First-principles data

PET-MAD-S 1.6 (machine-learned potential) run on AuPtTi₆ in Pm3̄ finished: cell volume V (Z = 1) = 130.0 Å³, volume per atom = 16.25 Å³
DFT (PBEsol) run on Mo₄WNb₃ in P4/mmm finished: cell volume V (8 atoms) = 128.7 Å³, volume per atom = 16.09 Å³
DFT (r2SCAN) run on Mn₂YC₂ in I4/mmm (remark: doubtful: it relaxed to a cell whose proportions differ from the given one's by over 8%) finished: cell volume V = 117.8 Å³, number of atoms in the cell = 10
DFT (PBE) run on NbTaTe₈ in P422 finished: cell volume V = 302.2 Å³, number of atoms in the cell = 10
SCAN run on TaBiBa₂O₆ in C2/m finished: cell volume V = 313.9 Å³, number of atoms in the cell = 20
PET-OMAD-S+D3(BJ) (machine-learned potential) run on wurtzite ZnO in P63mc finished: cell volume V (4 atoms) = 46.40 Å³
SevenNet-l3i5+D3(BJ) (machine-learned potential) run on Gd3YSc4O12 in Pm finished: cell volume V (20 atoms) = 249.3 Å³
r2SCAN+rVV10 run on Cd₂BaGe₂ in I4/mmm finished: cell volume V = 246.5 Å³, number of atoms in the cell = 10
DFT-LDA run on yttrium orthocobaltite (YCoO₃) in R3̄c finished: cell volume V (hexagonal axes) = 289.9 Å³, number of atoms in the cell = 30
DFT (PBEsol) run on MoHfN₂ in P3̄m1 finished: cell volume V = 42.93 Å³, number of atoms in the cell = 4, volume per atom = 10.73 Å³
DFT (PBEsol) run on Mn₆PdFe₂ in C2/m (remark: not the ground state; doubtful) finished: cell volume V = 197.6 Å³, number of atoms in the cell = 18
LAK run on Bi₂GaIn in P4̄m2 finished: cell volume V = 153.8 Å³, number of atoms in the cell = 4
PET-MAD-S 1.6 (machine-learned potential) run on ZrCs₂ClBr₅ in I4mm finished: cell volume V = 643.6 Å³, number of atoms in the cell = 18, volume per atom = 35.75 Å³
r2SCAN+D3(BJ)-ATM run on C₆H₁₁AuCl₂S₃ in P2₁2₁2₁ finished: cell volume V (Z = 4) = 1122 Å³
PBE+D3(BJ) run on antimony sulfide bromide (SbSBr) in Pnma finished: cell volume V (Z = 4) = 313.6 Å³
hybrid DFT (HSE06) run on NiIrSi₂ in Pmm2 finished: cell volume V (Z = 1) = 49.52 Å³